DFT results

Crystal	Space group	Functional	Remark	Total spin moment [μB per formula unit]
MoMnO4	Cmmm	RPBE	-	4.29
KCN (potassium cyanide)	Cc	r2SCAN	-	0.00
PuS2 (plutonium disulfide)	P-3m1	r2SCAN+rVV10	-	0.00
CuTaO3	R-3c	r2SCAN	-	0.00
Ruddlesden-Popper dibarium stannate	I4/mmm	r2SCAN	-	0.00
EuMn2Sb2	P-3m1	r2SCAN+rVV10	-	7.0
CuSeO4 (cupric selenate)	C222_1	r2SCAN+U	-	1.00
Heusler Ni2MnSn	Fm-3m	WC	-	4.04
Zr2AgB2	P63/mmc	r2SCAN	-	0.59
Fe2Co7Si3	Immm	r2SCAN	-	15.05
Ta3Re	Immm	r2SCAN	-	0.00
LaPtSn	P6_3/mmc	LDA	-	0.00
CaLa2Cu6	P6/mmm	r2SCAN	-	0.00
CoWBO6	Pna21	r2SCAN+U	-	0.00
CoNiAl6	R3m	r2SCAN	another spin order may be lower	1.83
Cs2MnCrS4	C2	r2SCAN+rVV10	-	0.00
ReF6 (rhenium(VI) fluoride)	C2/c	r2SCAN+rVV10	the magnetic order is undecided	1.00
Li4Sn3O8	R-3m	HSE06	-	0.00
KNO	Cmce	r2SCANh	-	0.00
Y2TiInN	P4/mmm	r2SCAN	-	1.81
BaIrGeO6	P312	TM	other calculations of this phase find no net moment	2.76
Mg2HfO4	P4_122	HSE06	-	0.00
BP3N6	C2	r2SCAN	-	0.00
Ba3GdRe2O9	P63/mmc	r2SCAN	-	0.00
Ba2CaI6	P21/c	r2SCAN+rVV10	-	0.00
Rh8CoNi	P2/m	r2SCAN	another spin order may be lower	3.71
CsSrF3 (cesium strontium trifluoride)	R-3c	r2SCAN	-	0.00
Tl2HgTe2	Pbam	r2SCAN+rVV10	-	0.00
NiS2 (nickel disulphide)	P-4m2	r2SCAN	-	0.00
SbAs7	R3m	r2SCAN+rVV10	-	0.00
CsMnScSe3	Cmcm	r2SCAN+rVV10	-	0.00
LiBeN	P4/nmm	r2SCAN+rVV10	-	0.00